{"formula": "KHSe", "sg": "R3m, #160", "xc": "r²SCAN+rVV10", "unit cell volume (hexagonal axes) [Å³]": 223.9, "number of formula units Z": 3}
{"formula": "MoB2O6", "sg": "C2, #5", "xc": "hybrid DFT (HSE06)", "unit cell volume [Å³]": 252.4, "number of formula units Z": 2, "volume per atom [Å³]": 14.02}
{"formula": "Ge2SnS2Te", "sg": "I4/mmm, #139", "xc": "PET-MAD-S 1.6 (machine-learned potential)", "unit cell volume [Å³]": 299.1, "number of atoms in the cell": 12}
{"formula": "Nb2SiC", "sg": "P63/mmc, #194", "xc": "DFT (r2SCAN)", "unit cell volume [Å³]": 111.4, "number of formula units Z": 2, "volume per atom [Å³]": 13.92}
{"formula": "LiLuW2O8", "sg": "C2", "xc": "r²SCANh", "unit cell volume (Z = 2) [Å³]": 282.7, "volume per atom [Å³]": 11.78}
{"formula": "Sc4Bi2AsTe", "sg": "Cmmm, #65", "xc": "r²SCAN+SOC", "unit cell volume (16 atoms) [Å³]": 399.9}
{"formula": "Heusler Co2TiSn", "xc": "r²SCAN0", "unit cell volume [Å³]": 227.7, "number of atoms in the cell": 16, "volume per atom [Å³]": 14.23}
{"formula": "cesium bismuth manganese chloride CsBiMn4Cl6", "sg": "F-43m, #216", "xc": "r²SCAN+U+rVV10", "unit cell volume (Z = 4) [Å³]": 1863}